Simulation summary

Cr$_2$CoIr$_9$ [P4/mmm]; r2SCAN; plasma frequency: 6.31 eV; Fermi-surface rms average of v$_F$: 4.98 ×10⁵ m/s; ρ·λ: 6.80 ×10⁻¹⁶ Ω m²; lowest free-carrier plasma energy: 5.53 eV; max. plasma freq.: 6.66 eV; electrical resistivity times electron mean free path (ρ·λ) for transport along the best axis: 6.07 ×10⁻¹⁶ Ω m²
LaIr2P [Cmcm]; r2SCAN; plasma frequency: 3.28 eV; Fermi-surface rms average of v$_F$: 4.88 ×10⁵ m/s; ρ·λ: 23.4 ×10⁻¹⁶ Ω m²; lowest free-carrier plasma energy: 2.49 eV; max. plasma freq.: 4.34 eV; electrical resistivity times electron mean free path (ρ·λ) for transport along the best axis: 14.2 ×10⁻¹⁶ Ω m²
NdNi2As2 [I4/mmm]; r2SCAN; plasma frequency: 4.44 eV; Fermi-surface rms average of v$_F$: 5.91 ×10⁵ m/s; ρ·λ: 15.2 ×10⁻¹⁶ Ω m²; lowest free-carrier plasma energy: 4.16 eV; max. plasma freq.: 4.94 eV; electrical resistivity times electron mean free path (ρ·λ) for transport along the best axis: 12.4 ×10⁻¹⁶ Ω m²
Hf$_4$NiZn$_3$ [P4/mmm]; r2SCAN; plasma frequency: 2.58 eV; Fermi-surface rms average of v$_F$: 2.99 ×10⁵ m/s; ρ·λ: 24.5 ×10⁻¹⁶ Ω m²; lowest free-carrier plasma energy: 1.21 eV; max. plasma freq.: 3.05 eV; electrical resistivity times electron mean free path (ρ·λ) for transport along the best axis: 17.8 ×10⁻¹⁶ Ω m²
MoPt5Zn4 [P4/mmm]; r2SCAN; plasma frequency: 5.67 eV; Fermi-surface rms average of v$_F$: 7.55 ×10⁵ m/s; ρ·λ: 12.5 ×10⁻¹⁶ Ω m²; lowest free-carrier plasma energy: 4.76 eV; max. plasma freq.: 6.08 eV; electrical resistivity times electron mean free path (ρ·λ) for transport along the best axis: 11.0 ×10⁻¹⁶ Ω m²
Sc$_2$CrAgC [P4/mmm]; r2SCAN; plasma frequency: 3.09 eV; Fermi-surface rms average of v$_F$: 3.98 ×10⁵ m/s; ρ·λ: 22.4 ×10⁻¹⁶ Ω m²; lowest free-carrier plasma energy: 2.64 eV; max. plasma freq.: 3.82 eV; electrical resistivity times electron mean free path (ρ·λ) for transport along the best axis: 14.7 ×10⁻¹⁶ Ω m²
TaMn8Ru3 [P3m1]; r2SCAN; plasma frequency: 1.37 eV; Fermi-surface rms average of v$_F$: 1.19 ×10⁵ m/s; ρ·λ: 34.8 ×10⁻¹⁶ Ω m²; lowest free-carrier plasma energy: 0.85 eV; max. plasma freq.: 1.56 eV; electrical resistivity times electron mean free path (ρ·λ) for transport along the best axis: 27.5 ×10⁻¹⁶ Ω m²
CaNi4P2 [P42/mnm]; r2SCAN; plasma frequency: 3.35 eV; Fermi-surface rms average of v$_F$: 2.94 ×10⁵ m/s; ρ·λ: 14.4 ×10⁻¹⁶ Ω m²; lowest free-carrier plasma energy: 3.10 eV; max. plasma freq.: 3.81 eV; electrical resistivity times electron mean free path (ρ·λ) for transport along the best axis: 12.3 ×10⁻¹⁶ Ω m²
Mg3Ga4Al7 [C2/m]; r2SCAN; plasma frequency: 5.16 eV; Fermi-surface rms average of v$_F$: 7.86 ×10⁵ m/s; ρ·λ: 15.6 ×10⁻¹⁶ Ω m²; lowest free-carrier plasma energy: 3.92 eV; max. plasma freq.: 6.48 eV; electrical resistivity times electron mean free path (ρ·λ) for transport along the best axis: 10.7 ×10⁻¹⁶ Ω m²
La2NiPt3Zn4 [P-4m2]; r2SCAN; plasma frequency: 4.21 eV; Fermi-surface rms average of v$_F$: 5.54 ×10⁵ m/s; ρ·λ: 15.9 ×10⁻¹⁶ Ω m²; lowest free-carrier plasma energy: 3.74 eV; max. plasma freq.: 4.43 eV; electrical resistivity times electron mean free path (ρ·λ) for transport along the best axis: 14.2 ×10⁻¹⁶ Ω m²
Sc$_2$Mg$_2$Cu$_2$AuZn [P-4m2]; r2SCAN; plasma frequency: 5.14 eV; Fermi-surface rms average of v$_F$: 5.60 ×10⁵ m/s; ρ·λ: 11.2 ×10⁻¹⁶ Ω m²; lowest free-carrier plasma energy: 5.06 eV; max. plasma freq.: 5.18 eV; electrical resistivity times electron mean free path (ρ·λ) for transport along the best axis: 10.9 ×10⁻¹⁶ Ω m²
FeCo$_2$NiN [P4/mmm]; r2SCAN; plasma frequency: 3.38 eV; Fermi-surface rms average of v$_F$: 2.60 ×10⁵ m/s; ρ·λ: 12.7 ×10⁻¹⁶ Ω m²; lowest free-carrier plasma energy: 3.37 eV; max. plasma freq.: 3.39 eV; electrical resistivity times electron mean free path (ρ·λ) for transport along the best axis: 12.6 ×10⁻¹⁶ Ω m²
Sc6C2Se3S [C2/m]; r2SCAN; plasma frequency: 3.45 eV; Fermi-surface rms average of v$_F$: 4.78 ×10⁵ m/s; ρ·λ: 20.5 ×10⁻¹⁶ Ω m²; lowest free-carrier plasma energy: 2.34 eV; max. plasma freq.: 3.95 eV; electrical resistivity times electron mean free path (ρ·λ) for transport along the best axis: 16.0 ×10⁻¹⁶ Ω m²
LaYPt$_2$Ga$_2$ [P-3m1]; r2SCAN; plasma frequency: 4.19 eV; Fermi-surface rms average of v$_F$: 4.66 ×10⁵ m/s; ρ·λ: 13.8 ×10⁻¹⁶ Ω m²; lowest free-carrier plasma energy: 4.04 eV; max. plasma freq.: 4.26 eV; electrical resistivity times electron mean free path (ρ·λ) for transport along the best axis: 12.9 ×10⁻¹⁶ Ω m²
Hf$_2$Pt$_9$Sn [P4/mmm]; r2SCAN; plasma frequency: 1.70 eV; Fermi-surface rms average of v$_F$: 2.92 ×10⁵ m/s; ρ·λ: 55.5 ×10⁻¹⁶ Ω m²; lowest free-carrier plasma energy: 1.36 eV; max. plasma freq.: 1.84 eV; electrical resistivity times electron mean free path (ρ·λ) for transport along the best axis: 48.1 ×10⁻¹⁶ Ω m²
Ca$_4$ZnAl [P4/mmm]; r2SCAN; plasma frequency: 4.03 eV; Fermi-surface rms average of v$_F$: 5.04 ×10⁵ m/s; ρ·λ: 17.0 ×10⁻¹⁶ Ω m²; lowest free-carrier plasma energy: 3.99 eV; max. plasma freq.: 4.05 eV; electrical resistivity times electron mean free path (ρ·λ) for transport along the best axis: 16.8 ×10⁻¹⁶ Ω m²
CaNiGeN [P4/nmm]; r2SCAN; plasma frequency: 3.34 eV; Fermi-surface rms average of v$_F$: 5.13 ×10⁵ m/s; ρ·λ: 23.9 ×10⁻¹⁶ Ω m²; lowest free-carrier plasma energy: 2.28 eV; max. plasma freq.: 3.77 eV; electrical resistivity times electron mean free path (ρ·λ) for transport along the best axis: 19.2 ×10⁻¹⁶ Ω m²
Zr3VRu4 [P4/mmm]; r2SCAN; plasma frequency: 2.95 eV; Fermi-surface rms average of v$_F$: 3.89 ×10⁵ m/s; ρ·λ: 26.1 ×10⁻¹⁶ Ω m²; lowest free-carrier plasma energy: 2.91 eV; max. plasma freq.: 2.97 eV; electrical resistivity times electron mean free path (ρ·λ) for transport along the best axis: 25.5 ×10⁻¹⁶ Ω m²
Au$_4$InSb$_2$ [P-1]; r2SCAN; plasma frequency: 3.67 eV; Fermi-surface rms average of v$_F$: 5.70 ×10⁵ m/s; ρ·λ: 22.4 ×10⁻¹⁶ Ω m²; lowest free-carrier plasma energy: 3.42 eV; max. plasma freq.: 4.07 eV; electrical resistivity times electron mean free path (ρ·λ) for transport along the best axis: 18.7 ×10⁻¹⁶ Ω m²
Mg$_5$RhPt$_6$ [Immm]; r2SCAN; plasma frequency: 3.71 eV; Fermi-surface rms average of v$_F$: 4.77 ×10⁵ m/s; ρ·λ: 18.4 ×10⁻¹⁶ Ω m²; lowest free-carrier plasma energy: 2.75 eV; max. plasma freq.: 4.61 eV; electrical resistivity times electron mean free path (ρ·λ) for transport along the best axis: 12.0 ×10⁻¹⁶ Ω m²
MgHfIn [P63/mmc]; r2SCAN; plasma frequency: 3.21 eV; Fermi-surface rms average of v$_F$: 5.26 ×10⁵ m/s; ρ·λ: 27.0 ×10⁻¹⁶ Ω m²; lowest free-carrier plasma energy: 2.15 eV; max. plasma freq.: 4.66 eV; electrical resistivity times electron mean free path (ρ·λ) for transport along the best axis: 13.9 ×10⁻¹⁶ Ω m²
ordered CaAu$_2$Ga$_{1.5}$Al$_{0.5}$ [P-4m2]; r2SCAN; plasma frequency: 5.34 eV; Fermi-surface rms average of v$_F$: 7.70 ×10⁵ m/s; ρ·λ: 13.7 ×10⁻¹⁶ Ω m²; lowest free-carrier plasma energy: 3.20 eV; max. plasma freq.: 6.13 eV; electrical resistivity times electron mean free path (ρ·λ) for transport along the best axis: 10.3 ×10⁻¹⁶ Ω m²
La5Au3 [P63/mcm]; r2SCAN; plasma frequency: 2.27 eV; Fermi-surface rms average of v$_F$: 2.50 ×10⁵ m/s; ρ·λ: 26.6 ×10⁻¹⁶ Ω m²; lowest free-carrier plasma energy: 1.97 eV; max. plasma freq.: 2.78 eV; electrical resistivity times electron mean free path (ρ·λ) for transport along the best axis: 20.1 ×10⁻¹⁶ Ω m²
CdSe [Fm-3m]; r2SCAN; plasma frequency: 0.45 eV; Fermi-surface rms average of v$_F$: 2.62 ×10⁵ m/s; ρ·λ: 743 ×10⁻¹⁶ Ω m²